{"formula": "Mg2Zn2HfSnO8", "sg": "C2/m", "xc": "HSE", "unit-cell volume (Z = 2) [Å³]": 324.7, "volume per atom [Å³]": 11.60}
{"formula": "Y₃FeZn₂", "sg": "P4/mmm", "xc": "PET-OMat-S (machine-learned potential)", "unit cell volume (6 atoms) [Å³]": 130.2}
{"formula": "InGa₂PAs₂", "sg": "I-4m2", "xc": "r²SCAN", "volume of the unit cell [Å³]": 283.9, "number of formula units Z": 2}
{"formula": "C₃H₆N₈O", "sg": "P2₁/c", "xc": "r²SCAN+rVV10", "volume of the conventional unit cell [Å³]": 661.7, "number of formula units Z": 4, "volume per atom [Å³]": 9.190}
{"formula": "WTlOBr4", "sg": "C2/m", "xc": "rev-vdW-DF2", "remark": "doubtful: it relaxed to a cell whose proportions differ from the given one's by over 8%", "volume of the conventional unit cell (14 atoms) [Å³]": 367.1, "volume per atom [Å³]": 26.22}
{"formula": "MgSiSb₂", "sg": "Cm", "xc": "BEEF-vdW", "cell volume V (16 atoms) [Å³]": 503.1, "volume per atom [Å³]": 31.45}
{"formula": "Ti3Si4C7", "sg": "R3m", "xc": "GGA-PBEsol", "volume of the conventional unit cell (hexagonal axes) [Å³]": 478.5, "number of formula units Z": 3, "volume per atom [Å³]": 11.39}
{"formula": "BaSnWO₆", "sg": "P312", "xc": "r²SCAN", "unit-cell volume [Å³]": 141.8, "number of formula units Z": 1}